Simulation summary

We ran DFT (PBEsol) on wurtzite ZnSe [P63mc] and found that its conventional cell volume (Z = 2) is 89.45 Å³.